Mg2NiCuGa4 (space group Amm2, #38)
functional: DFT (r2SCAN)
energy above hull: 2 meV/atom
cohesive energy: 3.18 eV/atom
states at Fermi level: 0.25 per eV per atom
unenhanced Sommerfeld coefficient: 4.64 mJ/(mol K²)
density: 6.01 g/cm³

Y6Ir2Sn (space group Immm)
functional: DFT (r2SCAN)
energy above hull: 44 meV/atom
cohesive energy: 5.42 eV/atom
states at Fermi level: 0.55 per eV per atom
unenhanced Sommerfeld coefficient: 11.79 mJ/(mol K²)
density: 7.24 g/cm³
formation energy with spin-orbit coupling: -0.725 eV/atom